DFT results

We ran DFT (PBEsol) on orthorhombic CSi2 (Imma) and found that its cell volume V (Z = 4) is 145.4 Å³.
When monoclinic Pd3NiSi2Ge2 (Pm) is calculated with PET-OMat-S (machine-learned potential), the volume of the unit cell is 121.0 Å³, the number of atoms in the cell is 8 and the volume per atom is 15.12 Å³.
When rhombohedral In6GaSb7 (R3) is calculated with DFT (r2SCAN), the cell volume (hexagonal axes, Z = 3) is 1437 Å³.
We ran r²SCAN+rVV10 on monoclinic Na2ThTe3 (C2/c) and found that its volume of the conventional unit cell is 781.2 Å³ and its number of atoms in the cell is 24.
We ran optB86b-vdW on trigonal SnPb2CGe2 (P3m1) and found that its unit cell volume is 152.3 Å³ and its number of formula units Z is 1.
We ran DFT (r2SCAN) on rhombohedral PbTa4O11 (R32) and found that its cell volume (hexagonal axes, 96 atoms) is 1248 Å³ and its volume per atom is 13.00 Å³.
When Li2CoO3 (Fdd2) is calculated with r²SCAN+U, the volume of the unit cell (Z = 16) is 762.2 Å³.
When hexagonal Co4InZn (P-6m2) is calculated with DFT-LDA, the unit cell volume is 71.91 Å³, the number of atoms in the cell is 6 and the volume per atom is 11.99 Å³.
When Cs2SnZn2Te4 (C2/m) is calculated with DFT (PBEsol), the volume of the conventional unit cell (18 atoms) is 623.3 Å³.
When rhombohedral InGa3Al3N7 (R3m) is calculated with PET-OMAD-S (machine-learned potential), the unit cell volume (hexagonal axes, Z = 3) is 485.2 Å³ and the volume per atom is 11.55 Å³.
We ran HSEsol on orthorhombic SrCuScS3 (Cmcm) and found that its unit cell volume is 465.8 Å³ and its number of formula units Z is 4.
We ran r²SCAN+rVV10 on tetragonal Ta4W4NiSe (P4/nmm) and found that its conventional cell volume (Z = 2) is 331.6 Å³.
We ran r²SCAN+rVV10 on tetragonal Mo2Se (P4/nmm) and found that its unit cell volume is 105.1 Å³, its number of formula units Z is 2 and its volume per atom is 17.52 Å³.
When Ba2P (Fd-3m) is calculated with r²SCAN+D3(BJ)-ATM+SOC, the cell volume is 2356 Å³ and the number of atoms in the cell is 48.
We ran DFT-LDA on rocksalt AgBr and found that its unit-cell volume (Z = 4) is 177.9 Å³.
We ran DFT (r2SCAN) on orthorhombic Co5Ni2Pt (Pmmn) and found that its unit cell volume (16 atoms) is 180.8 Å³.
We ran N12 on CaMg2PdPt (Cmcm) and found that its conventional cell volume is 406.4 Å³ and its number of formula units Z is 4.
We ran DFT (r2SCAN) on rhombohedral Ti3Ru4Ir (R-3m) and found that its cell volume (hexagonal axes, 24 atoms) is 343.8 Å³.
When orthorhombic SrCaSn (Pnma) is calculated with r²SCAN+rVV10, the unit cell volume (Z = 4) is 414.1 Å³ and the volume per atom is 34.51 Å³.
We ran DFT-LDA on cubic ScNiCoIn (F-43m) (remark: doubtful) and found that its unit cell volume is 225.6 Å³ and its number of atoms in the cell is 16.
We ran DFT (r2SCAN) on MoPtTi (Cmmm) and found that its unit-cell volume (Z = 4) is 186.2 Å³ and its volume per atom is 15.52 Å³.
We ran r²SCAN+rVV10 on monoclinic LiLa2SbN4 (P2_1/m) and found that its cell volume V (Z = 2) is 238.4 Å³.
We ran PBE+D3(BJ) on Hf2Sn2Se3S5 (Cm) and found that its unit cell volume is 562.4 Å³ and its number of formula units Z is 2.
We ran DFT (r2SCAN) on Ta3Ni4 (I4/mmm) and found that its cell volume is 191.4 Å³ and its number of atoms in the cell is 14.